First-principles data

BaAu (P63/mmc) | HSE03 | density of states within about 0.2 eV of the Fermi level: 0.532 states/eV per atom | mean Fermi velocity: 4.692 10⁵ m/s
TiTaNb3 (C2/m) | r²SCAN | shear modulus: 40.1 GPa | Young's modulus: 111 GPa | Poisson ratio: 0.39 | density: 9.45 g/cm³ | hydrostatic bulk modulus: 167 GPa | universal anisotropy index: 0.69
amorphous Zn74Si14In12 oxide | r2SCAN+rVV10 (remark: a learned potential made the glass) | electronic dielectric constant: 3.81 | static dielectric constant: 11.4
NiPtAu2Ag4 (Pm) | GGA-PBEsol | volume: 15.7 Å³/atom